- Na2MnGaF8 (Cmmm, orthorhombic): r²SCAN+U conventional cell volume 301.2 Å³, number of formula units Z 2, volume per atom 12.55 Å³
- GeSi5C6 (Pmm2): r2SCAN meta-GGA volume of the conventional unit cell (Z = 1) 127.0 Å³